Simulation summary

Compound & Space group & experiment & Functional & Molar heat capacity at constant volume at 50 K [J/(mol K)] & Molar heat capacity at constant volume at 100 K [J/(mol K)] & Molar heat capacity at constant volume at 200 K [J/(mol K)] & Molar heat capacity at constant volume at 298 K [J/(mol K)] & Molar heat capacity at constant volume at 600 K [J/(mol K)] & Molar heat capacity at constant volume at 1000 K [J/(mol K)] \\
\hline
spinel ZnSc$_{2}$O$_{4}$ & - & - & r²SCAN & 13.3 & 46.2 & 104.3 & 134.4 & 163.1 & 170.1 \\
monoclinic K$_{2}$LaBiTe$_{4}$ & No. 10 & - & r²SCAN+rVV10 & 116.8 & 171.2 & 192.0 & 196.0 & 198.4 & 199.2 \\
monoclinic ordered Mg$_{0.5}$Zn$_{0.5}$Se & No. 8 & - & r²SCAN+rVV10 & 15.4 & 30.4 & 42.8 & 46.4 & 49.0 & 49.6 \\
rhombohedral ordered ZnSe$_{0.5}$S$_{0.5}$ & No. 160 & - & r²SCAN & 14.0 & 29.4 & 42.4 & 46.2 & 49.0 & 49.6 \\
monoclinic AgMnO$_{2}$ & No. 12 & - & r²SCAN+U & 17.6 & 37.2 & 65.2 & 79.6 & 93.6 & 97.6 \\
monoclinic Ta$_{12}$O$_{29}$ & No. 12 & - & r²SCAN & 119 & 336 & 627 & 775 & 939 & 992 \\
Li2CoGeS4 & Pc & - & r²SCAN & 35.2 & 84.8 & 148.8 & 172.8 & 192.0 & 196.8 \\
CuGaTeSe & Cc & - & r²SCAN+rVV10 & 36.4 & 69.2 & 90.0 & 95.2 & 98.4 & 99.2 \\
CrB4 & Pnnm & - & r²SCAN & 0.5 & 8.5 & 40.5 & 68.5 & 105.0 & 117.0 \\
cubic MnCoRhGe & No. 216 & - & r²SCAN & 18.0 & 55.6 & 84.8 & 92.4 & 98.0 & 99.2 \\
Na2Ca3Si3O10 & C2/c & - & r²SCAN & 38 & 130 & 252 & 319 & 401 & 430 \\
AuScSnS3 & Cmcm & - & r²SCAN & 49.8 & 90.6 & 127.2 & 138.6 & 147.0 & 148.8 \\
monoclinic LaInO$_{3}$ & No. 11 & - & r²SCAN & 21.0 & 51.5 & 87.5 & 103.5 & 118.5 & 122.5 \\
pyrite IrO$_{2}$ & - & IrO2 (P42/mnm): heat capacity 57.3 J/(mol K) (298 K) & r²SCAN & 4.8 & 16.8 & 37.5 & 51.6 & 67.5 & 72.0 \\
tetragonal Mg$_{4}$MnTe$_{4}$S & No. 82 & - & r²SCAN+rVV10 & 86 & 155 & 215 & 232 & 245 & 248 \\
orthorhombic Li(NH$_{3}$)I & No. 36 & - & r²SCAN+rVV10 & 36.6 & 57.6 & 78.6 & 89.4 & 106.2 & 120.0 \\